{"compound": "half-Heusler BiHoNi", "system": "holes", "method": "HSE06", "thermopower S with 1e+18 carriers/cm³ at 300 K [μV K⁻¹]": 419, "thermopower S with 1e+19 carriers/cm³ at 300 K [μV K⁻¹]": 233, "thermopower S with 1e+20 carriers/cm³ at 300 K [μV K⁻¹]": 80, "thermopower S with 1e+21 carriers/cm³ at 300 K [μV K⁻¹]": 20}